compound  symmetry  case  method  remark  result
AlZnLa3S7  P6_3, hexagonal  -  r2SCAN  without LO-TO splitting  maximum zone-center phonon frequency (no LO-TO splitting) 471 1/cm
SrSb2B4O12  C2/c, monoclinic  -  HSE06  -  theoretical minimum direct band gap 5.70 eV; theoretical band gap including spin-orbit coupling 5.44 eV; theoretical spin-orbit-corrected direct band-gap energy 5.70 eV
Be3B6C2(01-18)  R-3c, rhombohedral  -  r2SCAN  perhaps lowered by a distortion  surface energy 0.23 J m-2
In2TeS4  I4/m, tetragonal  hole transport  HSE06 + spin-orbit coupling  -  thermopower S with 1e+18 carriers/cm³ at 900 K 816 μV K⁻¹; thermopower S with 1e+19 carriers/cm³ at 900 K 617 μV K⁻¹; thermopower S with 1e+20 carriers/cm³ at 900 K 418 μV K⁻¹; thermopower S with 1e+21 carriers/cm³ at 900 K 217 μV K⁻¹